Simulation summary

r2SCAN meta-GGA predicts that Sc3CoAg2 (Cmmm) has a largest local spin moment inside an integration sphere of 1.53 μ_B.

r2SCAN meta-GGA predicts that La4AuIn12 (Im-3m) has an EFG V_zz (La) of 6.87 ×10²¹ V/m², an EFG asymmetry (La) of 0.00, a size of the La NMR quadrupolar coupling C_Q of 34.2 MHz, a highest ν_NQR(La) of 7.33 MHz and an EFG V_zz (Au) of 0.00 ×10²¹ V/m².

HSE06 hybrid DFT gives vacancy-ordered double perovskite Cs₂TcCl₆ (Fm3̄m) a calculated minimum direct band gap of 3.35 eV.

r²SCAN+rVV10 gives ordered Mg₀.₅Zn₀.₅Sb (P4₂/mmc) a formation energy from the elements of -0.04 eV/atom.

PET-OMat-S (machine-learned potential) predicts that BiSb₃Te₆ (C2/m) (C2/m atomic arrangement with 47% mixed pairs) has a formation energy from the elements of -0.02 eV/atom.

r²SCAN+rVV10 gives the ZrSiS/1L SnS junction an unrelaxed work of separation W_sep of 0.332 J m-2, a vertical distance between the monolayer and the surface of 3.14 Å, a contact work function of 4.83 eV and a vacuum level shift on adding the 2D layer of -0.186 eV.

r2SCAN meta-GGA gives SiB2 (C222) (no spin) a calculated energy gap of 0.00 eV.

r²SCAN+rVV10 gives AgPt2Se4 (P2/m) a shear modulus G of 25 GPa and a Young's modulus of 68 GPa.

vdW-DF2 predicts that LaAlPb (I4₁md) has a calculated energy gap of 0.00 eV.

r²SCAN+U gives Zn₂Al₃CrO₈ (R3̄m) a u_rms,∥c(Zn, 298 K) of 0.065 Å, a root mean square atomic displacement (Zn, ⊥ c, 298 K) of 0.065 Å, a u_rms,∥c(Al, 298 K) of 0.060 Å, a root mean square atomic displacement (Al, ⊥ c, 298 K) of 0.057 Å, a u_rms,∥c(Cr, 298 K) of 0.048 Å and a root mean square atomic displacement (Cr, ⊥ c, 298 K) of 0.055 Å.

an optimally tuned hybrid with spin-orbit coupling predicts that Na3Sr3GaP4 (P63mc) has a calculated energy gap of 1.67 eV.

r2SCAN meta-GGA gives ScNbO₄ (C2/m) a pressure coefficient of the highest-frequency mode of 5.1 cm-1/GPa, a Gruneisen parameter of the highest phonon mode of 0.98, a minimum Grüneisen coefficient of vibrational modes with wavenumbers of at least 50 cm-1 of -2.16 and an elastic bulk modulus of 166 GPa.

HSE06 hybrid DFT gives LaPd₂O₄ (I4₁/a) a max. abs. magnetic moment per Pd atom (within atomic spheres) of 0.32 μ_B.

rev-vdW-DF2 predicts that a sheet of HgBr2 (P-3m1) (2 layers) has a surface IP of 7.07 eV.

r2SCAN meta-GGA gives a BaCuAs(100) slab (I4₁md) (11.0 Å slab) an electron work function of 3.00 eV.

r2SCAN meta-GGA gives Sc₄Pd₃Au₂ (C2/m) a Sc 3d orbital occupancy per atom of 1.8, a DOS-weighted average of E − E_F over occupied Sc 3d states of -2.39 eV, a Pd 4d orbital occupancy per atom of 9.3, a DOS-weighted average of E − E_F over occupied Pd 4d states of -3.25 eV, an Au 5d orbital occupancy per atom of 9.6 and a DOS-weighted average of E − E_F over occupied Au 5d states of -5.40 eV.

HSE06 hybrid DFT predicts that a TiMoGe₄(110) slab (F222) (6.4 Å slab) has an electron work function of 4.44 eV.

HSE06 hybrid DFT predicts that Pb2CdSnS4 (R3m) (on the lattice of Pb2CdSnSe4) (remark: doubtful: a control may not isolate what it is meant to, or may not be quite as described) has a calculated smallest direct gap of 1.340 eV.

HSE06 hybrid DFT predicts that a LaRhNiSnAs(101) slab (P4/nmm) (11.9 Å slab) (remark: doubtful: it includes the strain energy of another functional's geometry) has a surface energy σ of 1.10 J m-2.

r2SCAN meta-GGA gives Ba2Rh4Ge5 (Cmcm) a volume per atom of 20.3 Å3/atom.

r2SCAN meta-GGA predicts that Y2O2(CO3) (Ama2) has a linear pressure coefficient of E_g of 22.7 meV/GPa, a calculated band gap volume deformation potential of -3.10 eV, a calculated a_V (lowest direct gap) of -2.72 eV and a bulk modulus (K) of 137 GPa.

r²SCAN with spin–orbit coupling gives electron carriers in Sr₂ZnSbP (Cmc2₁) (remark: The undoped crystal's own electrons and holes change the coefficient by 10 μV/K or more up to 10¹⁹ per cm³ at 600 K and up to 10¹⁹ at 900 K, and the second set's often at heavier doping and lower temperature too. Those values, of which some even have their sign reversed, hang on the gap, and on giving electrons and holes the same relaxation time. r2SCAN usually makes a gap too narrow. HSE06 gives these bands a gap of 0.62 eV) a thermopower at 900 K for a doping level of 1e+18 cm⁻³ of 72 μV K⁻¹, a thermopower at 900 K for a doping level of 1e+19 cm⁻³ of -124 μV K⁻¹, a thermopower at 900 K for a doping level of 1e+20 cm⁻³ of -202 μV K⁻¹ and a thermopower at 900 K for a doping level of 1e+21 cm⁻³ of -57 μV K⁻¹.

HSE06 hybrid DFT gives AgHF₂ (P6₃/mmc) (+1.6% (0001) biaxial strain) a calculated smallest direct gap of 3.727 eV, a directionally averaged hole effective mass (harmonic mean) of 4.700 mₑ, a strain energy per atom of 0.781 meV atom⁻¹ and a ⟨σ_∥⟩ (tension positive) of 0.537 GPa.

HSE06 hybrid DFT gives interstitial H next to an O monovacancy in monoclinic ZrO₂ (remark: shallow levels aren't counted) a highest stable q of 3 e and a lowest stable charge state q_min of -2 e.